HSE06 predicts that a random solid solution of ZnSnSb0.75P1.25 [I-42d, #122] has a calculated electronic band gap of 0.90 eV.
r2SCAN gives GaGeNaS3Se [P1, #1] an average high-frequency dielectric constant of 4.726 and a n_avg (long-wavelength limit, mean over directions) of 2.174.
r2SCAN gives CuGe2Pt7 [I4/mmm, #139] a reflectivity (450 nm) of 59 %, a reflectivity (550 nm) of 60 %, a reflectivity (633 nm) of 61 % and a reflectivity (650 nm) of 61 %.
r2SCAN predicts that CaLaPd2Pt6B2 [P6/mmm] has a N_3d(EF) of Ca in states/(eV·Ca atom) of 0.093, a N_5d(EF) of La in states/(eV·La atom) of 0.19, a N_4f(EF) of La in states/(eV·La atom) of 0.036, a N_4d(EF) of Pd in states/(eV·Pd atom) of 0.18, a N_5d(EF) of Pt in states/(eV·Pt atom) of 0.19 and a N_2p(EF) of B in states/(eV·B atom) of 0.14.
HSE06 predicts that Ba3H2As4O14 [C2/c] has a calculated electronic band gap of 5.65 eV.
r2SCANh predicts that ordered In0.75Al0.25P0.5Sb0.5 [Cmm2, #35] has a calculated electronic band gap of 0.84 eV.
r2SCAN+rVV10 with HSE06 band edges predicts that a Mg substitutional on In in AlInTe3 [Cc, #9] has an ε(-/0) − Ev of 0.06 eV and an Ec − ε(-/0) of 1.55 eV.
PBEsol gives AuTaW [P4/nmm, #129] a V/N of 16.6 Å^3/atom.
MACE-MPA-0 (machine-learned potential) predicts that AgGaPdPt [I4/mmm, #139] (+2% biaxial strain parallel to (001), zero out-of-plane strain) has a lowest q = 0 optical phonon frequency ν_opt (minus sign if imaginary) of 60.82 cm^-1.
HLE16 predicts that GaGeO3 [P-31m, #162] (remark: doubtful) has a directional harmonic mean hole mass ⟨1/mh*⟩⁻¹ of 0.613 m_0.
r2SCAN gives BaPrS6Sn2 [Pmc2_1, #26] an average QTAIM charge of Ba of 1.51 e, an average QTAIM charge of Pr of 1.98 e, an average QTAIM charge of Sn of 1.51 e and an average QTAIM charge of S of -1.09 e.
r2SCAN+rVV10 gives C7H6S5 [P-1] an electron DOS effective mass of 3.1 m_0, a CB effective density of states at room temperature of 1.4e+20 per cm³, an energy offset of the second conduction band from the first of 0.10 eV, a hole effective mass of 4.3 m_0, a density-of-states mass md* for holes of 5.6 m_0 and an effective density of states at the valence band edge at room temperature of 3.4e+20 per cm³.
r2SCAN gives La6MnS14Sn2 [P3, #143] an electron DOS effective mass of 3.7 m_0, a CB effective density of states at room temperature of 1.8e+20 per cm³, a separation between the lowest conduction band and the next one of the same spin of 0.08 eV, an E_CBM(opposite spin) − E_CBM of 0.08 eV, a hole effective mass of 5.7 m_0 and a density-of-states mass md* for holes of 5.6 m_0.
r2SCAN predicts that NaNb6Se8 [P-3, #147] has a bulk elastic modulus of 84 GPa.
HSE06 predicts that Be4KP3 [P4/mmm, #123] has a calculated electronic band gap of 1.32 eV.
r2SCAN gives CsH4Rh [C2/c, #15] an electron DOS effective mass of 1.2 m_0, a CB effective density of states at room temperature of 3.5e+19 per cm³, an energy offset of the second conduction band from the first of 0.67 eV, a hole effective mass of 1.7 m_0, a density-of-states mass md* for holes of 12 m_0 and an effective density of states at the valence band edge at room temperature of 1e+21 per cm³.
r2SCAN gives Li3Sr2TaN4 [Pnnm] (remark: without LO-TO splitting) a maximum zone-center phonon frequency (no LO-TO splitting) of 826 cm^-1.
r2SCAN gives the (102) surface of O3TaZn [P-1, #2] (terminated by O over O and Zn) an isotropic surface stress f (tensile positive) of 2.3 N/m.
r2SCAN+rVV10 with HSE06 band edges predicts that a Cr substitutional on Pd in GeO4Pd [C2/m, #12] (chemical potentials set by the host's decomposition products) has a formation energy (EF = Eg/2) of 1.00 eV.
r2SCAN+rVV10 predicts that Hf2K2MnTe6 [C2/m, #12] has a size of the spin moment per manganese atom with spin-orbit interaction included of 4.45 μ_B.
r2SCAN+U gives ordered Mg0.5Cd0.5SeO3 [R3, #146] (nonmagnetic calculation) a calculated electronic band gap of 2.89 eV.
r2SCAN predicts that strontium dodecaaluminate [P6_3/mmc, #194] (remark: has imaginary modes) has an electronic contribution to the dielectric constant of 3.09, a refractive index of 1.76, a birefringence magnitude of 0.003, a sub-bandgap reflectance of 0.075, an electronic polarizability αe of 28.9 Å³ per formula unit and a frequency of the highest polar LO mode of 917 cm^-1. As measured, it has a refractive index of 1.694 (at 589 nm, along c).
r2SCAN+U predicts that CoHLiO5S [P2_1/c, #14] has a second-order elastic constant C44 of 40.5 GPa, a second-order elastic constant C55 of 45.8 GPa, a second-order elastic constant C66 of 31.4 GPa, a second-order elastic constant C15 of 20.4 GPa, a second-order elastic constant C25 of 10.8 GPa and a second-order elastic constant C35 of 7.0 GPa.
HSE06 with spin–orbit coupling predicts that p-type carriers in LiNaS [P4/nmm, #129] has a Seebeck coefficient S at T = 900 K and doping concentration 1e+18 cm⁻³ of 802 μV K⁻¹, a Seebeck coefficient S at T = 900 K and doping concentration 1e+19 cm⁻³ of 603 μV K⁻¹, a Seebeck coefficient S at T = 900 K and doping concentration 1e+20 cm⁻³ of 405 μV K⁻¹ and a Seebeck coefficient S at T = 900 K and doping concentration 1e+21 cm⁻³ of 212 μV K⁻¹.
r2SCAN+rVV10 predicts that Ag (111) in contact with Ga2O3 (010) (β-gallia structure) has an interfacial spacing d of 2.14 Å.
r2SCAN gives Al3C5Hf3 [P6_3/mmc, #194] a second-order elastic constant C11 of 457 GPa, a second-order elastic constant C12 of 121 GPa, a second-order elastic constant C13 of 94.0 GPa, a second-order elastic constant C33 of 393 GPa and a second-order elastic constant C44 of 186 GPa.
r2SCAN predicts that La2NiSb [Pnma, #62] (-2% [001] uniaxial strain) has a maximum distance from La to its first-shell neighbors of 3.008 Å and a mean ε_trans of 0.580 %.
r2SCAN+U on a learned potential's paths gives Va_{O} migration in Ni4O8Sr [R-3m, #166] (ion charge: -2, path: the easiest) an activation energy for migration of 1.49 eV.
HSE06 predicts that Ca5(PO4)3Br [P63/m] has a calculated electronic band gap of 6.25 eV.
r2SCAN+rVV10 gives melt-quenched amorphous Al2O3–ZrO2–SiO2 (53.8 mol% Al2O3, 36.9 mol% ZrO2, 9.2 mol% SiO2) (remark: a learned potential made the glass) a mass density (ρ) of 3.78 g/cm^3.
r2SCAN predicts that LaNiZnAl [R3m] (remark: metallic, and in good metals electrons carry most of the heat) has an electronic contribution to the thermal conductivity at room temperature (Wiedemann–Franz law) of 11 W/m-K, a K/G of 2.79, a speed of sound (longitudinal) of 4.34 km s⁻¹, a transverse speed of sound of 2.13 km s⁻¹, an average sound velocity of 2.40 km s⁻¹, a θ_Debye of 263 K and a κph,min of 0.65 W/m-K.
r2SCAN shifted to the HSE06 gap with spin–orbit coupling gives Bi2Cs2InK [Ibam, #72] a n (E ∥ a, λ = 589 nm) of 2.81, a b-axis refractive index at 589 nm of 2.99 and a refractive index n in the crystallographic c direction at λ = 589 nm of 3.13.